Computed values

Q: What does r2SCAN+rVV10 give for C12H12CoN10O10S2 [P-1]?
A: The hole mass (at 6° from b) is 33 m_e.